Computed values

GGA-PBE run on NaAlSbCl7 [Cc] finished: unit cell volume (Z = 4) = 1375 Å³
PET-MAD-S 1.6 (machine-learned potential) run on GaIn5Sb3As3 [#8] finished: conventional cell volume = 732.5 Å³, number of formula units Z = 2, volume per atom = 30.52 Å³
PBEsol0 run on HgAgLiBr4 [#82] finished: conventional cell volume = 414.7 Å³, number of atoms in the cell = 14, volume per atom = 29.62 Å³
HSE run on Ta6TiHfSi4 [#38] finished: unit cell volume = 388.1 Å³, number of formula units Z = 2, volume per atom = 16.17 Å³
DFT-LDA run on SnIn7Au4 [#215] finished: unit-cell volume (12 atoms) = 272.4 Å³
r²SCAN run on AlMnTh [#74] finished: volume of the conventional unit cell (Z = 4) = 250.3 Å³
GGA-PBEsol run on Zn2STe [#156] finished: conventional cell volume = 93.72 Å³, number of formula units Z = 1, volume per atom = 23.43 Å³
r²SCAN run on Pd2TiO6 [#162] finished: cell volume = 93.42 Å³, number of atoms in the cell = 9